First-principles data

CrIr5 in Cmmm by SOGGA -> electronic DOS in a window of about ±0.2 eV centered on the Fermi energy 0.770 states/eV per atom, near-EF spin polarization 19.33 %, largest atomic spin magnetic moment 1.136 μB